## potassium yttrium selenide (KYSe₂) [R3̄m]
r2SCAN+rVV10, with polar phonons by Feynman's polaron results
m_pol* (large hole polaron): 1.003 m_0

## KScSeS [R3m]
r2SCAN+rVV10, with polar phonons by Feynman's polaron results
m_pol* (large hole polaron): 0.877 m_0

## NaMgP [P4/nmm]
r2SCAN+rVV10, with polar phonons by Feynman's polaron results
m_pol* (large hole polaron): 1.162 m_0